DFT results

With r²SCAN with spin–orbit coupling, we obtain for Cs<sub>2</sub>K<sub>4</sub>Fe<sub>2</sub>O<sub>5</sub> (cesium potassium iron oxide) (space group C2/m) a magnetic anisotropy constant of 0.0054 MJ/m³ and a magnetic anisotropy energy of 0.0046 meV per magnetic atom. With HSE06 hybrid DFT, we obtain for Mn on Sc's site in SrSc2(SeO3)4 (space group P-1) (site 1e at 0.5 0.5 0) a transition level above valence band (+1/0) of 1.13 eV, a transition level below conduction band (+1/0) of 4.50 eV, a transition level above valence band (0/-1) of 2.47 eV and a transition level below conduction band (0/-1) of 3.15 eV. Calculations on ordered In<sub>0.75</sub>Ga<sub>0.25</sub>P<sub>0.5</sub>Sb<sub>0.5</sub> (space group Cm) (under 3 GPa pressure) with r2SCAN meta-GGA yield a longest distance from In to its first shell of neighbours of 2.769 Å and a change in volume of -4.722 %. With r2SCAN meta-GGA, we obtain for Rh4Si3P (space group Pm) a mean Bader charge (Rh) of -0.64 e, a mean Bader charge (Si) of 0.87 e and a mean Bader charge (P) of -0.06 e.